| Compound | Functional | Minimum atom–atom distance between film and substrate [Å] | Potential step due to the interface dipole [eV] |
|---|---|---|---|
| Pm-3m CoAl(110) on Pm-3m ScF3(110) | r²SCAN+rVV10 | 1.95 | -1.66 |